Pd<sub>3</sub>Pb<sub>2</sub>S<sub>2</sub> (Imma) was studied in DFT (r2SCAN), where its mean atomic volume equals 21.1 Å^3/atom.
Within r²SCAN+rVV10, B2 lead selenide is found to have a mass per unit volume of 9.09 g/cm^3, a formation energy ΔE<sub>cp</sub> relative to the most competing phases of 238 meV atom⁻¹, an atomization energy per atom of 3.33 eV atom⁻¹ and a density of states at the Fermi level of 0.31 per eV per atom. As measured, PbSe (Fm-3m) has a density of 8.1 g/cm³ (300 K) and a cohesive energy of 523 kJ/mol (heats of formation).
Within DFT-PBE, ScInYN<sub>3</sub> (P3m1) is found to have a calculated direct band gap of 2.037 eV.
Gd<sub>2</sub>OsIr<sub>3</sub> (R-3m) was studied in DFT (r2SCAN), where its B<sub>0</sub> equals 206 GPa.